Formula  Symmetry  Functional  Remark  Result
Cu2ZnSiO4  I-42d  HSE  -  volume of the unit cell 420.5 Å³; number of atoms in the cell 32; volume per atom 13.14 Å³
BaSrZn2O4  Pmn21  rigid-ion Morse (force field)  -  unit cell volume 235.6 Å³; number of formula units Z 2
VAl  P-6m2  revPBE  -  cell volume 29.64 Å³; number of formula units Z 1; volume per atom 14.82 Å³
GeSeSO8  Cm  HSE06+D3  doubtful: it relaxed to a cell whose proportions differ from the given one's by over 8%  unit cell volume (22 atoms) 304.8 Å³
ScAl3N4  P-43m  CHGNet 0.3.0+D3(BJ) (machine-learned potential)  -  cell volume 90.49 Å³; number of formula units Z 1
C10H21ClCuN3Si  P-1  r2SCAN+rVV10  -  cell volume V (74 atoms) 647.5 Å³
Sc2BiO  P4/nmm  r2SCAN+rVV10  -  unit cell volume 148.3 Å³; number of atoms in the cell 8
SrCaW2S6  P4/mmm  GGA-PBE  -  volume of the conventional unit cell 215.2 Å³; number of atoms in the cell 10
NiReS4  P2/m  GGA-PBE  -  unit cell volume 94.46 Å³; number of atoms in the cell 6
PbZn15Ti16O48  R3  r2SCANh  -  volume of the unit cell (hexagonal axes, Z = 3) 2479 Å³; volume per atom 10.33 Å³
Sc2Te3  P-31m  r2SCAN+rVV10  -  unit-cell volume (20 atoms) 598.6 Å³; volume per atom 29.93 Å³
lithium aluminium oxide (LiAlO2)  I-42d  r²SCAN  -  volume of the conventional unit cell 161.0 Å³; number of atoms in the cell 16; volume per atom 10.06 Å³
ZnCd4S2Se3  R3m  r2SCAN+rVV10  -  cell volume (hexagonal axes) 774.4 Å³; number of formula units Z 3
TaNbMoC2  R3m  GGA-PBEsol  -  unit cell volume (hexagonal axes, 15 atoms) 182.4 Å³
TlYTe2  P-3m1  r2SCAN+rVV10  -  unit cell volume (4 atoms) 138.9 Å³
LaCu2BiO2Se2  P4mm  SevenNet-l3i5 (machine-learned potential)  -  unit-cell volume 145.7 Å³; number of atoms in the cell 8
ZrIr8  I4/mmm  PET-OMat-S (machine-learned potential)  -  conventional cell volume 272.8 Å³; number of formula units Z 2
SrSiH6  R-3m  GGA-PBEsol  -  volume of the unit cell (hexagonal axes) 225.2 Å³; number of formula units Z 3; volume per atom 9.381 Å³
NaAgBeSiS4  I-4  PBE0  -  unit cell volume (16 atoms) 314.4 Å³
NaLiSiF6  P312  r²SCAN  -  cell volume V (Z = 1) 100.3 Å³
Ni3Cu3Sn2  Pmm2  DFT-LDA  -  unit cell volume (8 atoms) 101.4 Å³
Sr8SbAs3  Amm2  GGA-PBEsol  -  cell volume V (24 atoms) 785.1 Å³
Cu2CdSnSe4  C2  PET-OMAD-S (machine-learned potential)  -  unit cell volume (16 atoms) 383.6 Å³
KRuS3  R-3m  rVV10  -  unit cell volume (hexagonal axes, 30 atoms) 681.7 Å³